DFT (PBE) gives TaVFe₂ (space group P4/mmm) a net magnetisation per formula unit of 0.32 Bohr magnetons.
r2SCAN+rVV10 gives K5Te3 (space group I4/m) a net magnetic moment of 0.00 μB/formula unit.
r2SCAN meta-GGA predicts that LiRh₂In (space group Fm3̄m) has a total magnetic moment per formula unit of 0.00 μB.
r2SCAN+rVV10 gives Cu₅GaO₃S (space group Cmc2₁) a magnetic moment per formula unit of 0.00 μB.